SrCu2As2 (space group P4/nmm) by r2SCAN meta-GGA -> principal EFG component V<sub>zz</sub> at the Sr site 1.39 ×10²¹ V/m², asymmetry parameter η of the Sr EFG tensor 0.00, magnitude of e²qQ/h at the Sr site 10.2 MHz, highest zero-field quadrupole resonance frequency of the Sr nuclei 1.70 MHz
α-V<sub>2</sub>C(110) covered by bcc V(110) by r2SCAN+rVV10 -> interfacial work of separation 4.99 J/m2, shortest nearest-neighbour distance across the interface 2.06 angstrom, contact potential difference Φ(V) − Φ(V<sub>2</sub>C) 1.81 eV
SrMg9Ag3 (space group C2/m) by r2SCAN meta-GGA -> number of electrons in occupied 4d states per Ag atom 9.9, E<sub>F</sub>-referenced center of mass of the occupied Ag 4d partial DOS -5.22 eV
CdZn4O5 (space group I-4m2) by r2SCAN meta-GGA -> largest electro-optic tensor element r<sub>ij</sub> 6.22 pm/V, largest EO figure of merit n³r 73.2 pm/V, highest n³r normalized by the relative permittivity in the field direction 7.14 pm/V
TiOSe (space group I4/m) by r2SCAN+rVV10 -> E<sub>f</sub> -2.2 eV per atom
Sr5AuP (space group P21/m) by r2SCAN meta-GGA -> E<sub>f</sub> -0.7 eV per atom
CuAg12In3 (space group P4/mmm) by r2SCAN meta-GGA -> Im ε<sub>inter</sub> at ħω = 0.5 eV 75, Im ε<sub>inter</sub> at ħω = 0.75 eV 43, Im ε<sub>inter</sub> at ħω = 1 eV 26, Im ε<sub>inter</sub> at ħω = 1.25 eV 18, Im ε<sub>inter</sub> at ħω = 1.5 eV 8.6, Im ε<sub>inter</sub> at ħω = 2 eV 5.1
La<sub>5</sub>O<sub>2</sub>NS<sub>4</sub> (space group C2/m), T = 300 K by r2SCAN meta-GGA -> v<sub>median</sub> of heat carriers along the axis of largest κ 1.8 km/s, median lifetime of the phonons responsible for heat conduction along the easiest heat-flow direction 10 ps
Y<sub>3</sub>ONS<sub>2</sub> (space group C2/m), Eu incorporated on the Y sublattice, Wyckoff position 4i (0.2, 0, 0.67) by r2SCAN with HSE06 band edges -> charge-state transition level (0/-) referenced to the VBM 1.94 eV, charge-state transition level (0/-) under the CBM 1.29 eV
WB2O5 (space group P21/c) by HSE06 hybrid DFT -> calculated smallest direct band-gap energy E<sub>g</sub>,dir 1.79 eV, calculated energy gap including spin-orbit interaction 1.66 eV
amorphous SiO2/largely crystalline HfO2 with an oxide layer of Sn, at 3.6×10¹⁴ cations/cm² by r2SCAN meta-GGA (remark: a learned potential made the glass; this method failed its lab check) -> shift in threshold voltage -0.082 V, increase in stack thickness 1.426 angstrom, ΔE per cation vs. crystalline oxide 0.918 eV
BeZnSi<sub>2</sub>P<sub>4</sub> (space group I-4), Li incorporated on the Zn sublattice by r2SCAN with HSE06 band edges -> charge-state transition level (0/-) referenced to the VBM 0.07 eV, charge-state transition level (0/-) under the CBM 1.90 eV
scandium zirconate (space group P-1) by r2SCAN meta-GGA -> 1D u<sub>rms</sub>(Sc) at 0 K 0.042 angstrom, 1D u<sub>rms</sub>(Zr) at 0 K 0.033 angstrom, 1D u<sub>rms</sub>(O) at 0 K 0.055 angstrom
V<sub>3</sub>Ir<sub>4</sub>Zn (space group P4/mmm) by r2SCAN meta-GGA -> E<sub>f</sub> -0.5 eV per atom
tetrabromogermane (space group P2<sub>1</sub>/c) by r2SCAN+rVV10 -> electron effective mass 3.40 m_0
AlZrO<sub>2</sub>N (space group P6<sub>3</sub>/mmc) by HSE06 hybrid DFT -> atomic volume 14 Å3/atom